Simulation summary

compound  symmetry  system  measured  method  remark  energy of formation [eV per atom]
CaSc2Ga3  #123  -  -  r2SCAN meta-GGA  -  -0.58
Ruddlesden-Popper Sr2TiO4  #139  -  formation enthalpy = -2309.2 kJ/mol (298 K)  HSE06 hybrid DFT  -  -3.16
Sr3W5N12  #230  -  -  r2SCAN meta-GGA  -  -0.79
Rb4CsH5  R-3m  -  -  r2SCAN meta-GGA  -  -0.26
Fr2LiAmBr6  Fm-3m  -  -  r2SCAN+rVV10  -  -1.94
C10H7Fe2NO7Se2  #2  -  -  r2SCAN+rVV10  -  -0.47
Rb2CdO2  #60  -  -  r2SCAN meta-GGA  -  -1.25
BaGeP2  #122  -  -  r2SCAN meta-GGA  -  -0.71
N3Cl  Pbcm  -  -  HSE06+D3  -  0.77
FeC2N2S2  #12  -  -  r2SCAN+rVV10  not the ground state  0.06
SrPdF5  #15  -  -  r2SCAN meta-GGA  -  -2.66
CuZn2GaS4  #82  -  -  DFT (PBEsol)  -  -0.72
B20 FeGe  -  -  -  vdW-DF2  -  0.21
AlN  F-43m  -  AlN (P63mc): formation enthalpy = -76.1 kcal/mol (298 K, dissociation pressure)  vdW-DF-cx  -  -1.52
Co3Ir2Pt2  C2/m  -  -  r2SCAN meta-GGA  -  -0.02
CaMgFe6O10  Amm2  -  -  DFT (PBEsol)  doubtful  -1.55
Be2GeSiP4  #82  -  -  r2SCAN meta-GGA  -  -0.40
Pt2Ga  Fm-3m  -  -  r2SCAN meta-GGA  -  -0.56
CsBaCr3F12  #15  -  -  r2SCAN+U  -  -3.31
AgNCO  #8  -  -  r2SCAN+rVV10  -  -0.27
Mg2Au2SbAs  Pm  -  -  r2SCAN meta-GGA  -  -0.45
Rb3Ce2TmS6  #12  -  -  r2SCAN+rVV10  -  -2.14
InGa7Sb8  #160  -  -  DFT-LDA  doubtful: it includes the strain energy of another functional's geometry  -0.11
kesterite-type Cu2ZnGeTe4  -  -  -  r2SCAN+rVV10  -  -0.21
Bi4Si3O12  #220  -  -  vdW-DF-cx  -  -2.08
LaPtAl3  #107  -  -  DFT-LDA  -  -0.85
FePt2Cu  P4/mmm  -  -  r2SCAN meta-GGA  -  -0.31
TiVCo2  #123  -  -  r2SCAN meta-GGA  -  -0.27
Y6SnP3S2  #12  -  -  r2SCAN meta-GGA  -  -1.84
AuAlS2  I-42d  -  -  PET-OMAD-S (machine-learned potential)  -  -0.59
Ga2Si2O7  #162  spin-unpolarized  -  r2SCAN meta-GGA  -  -2.54
ZnPtO2  #57  -  -  r2SCAN meta-GGA  -  -1.04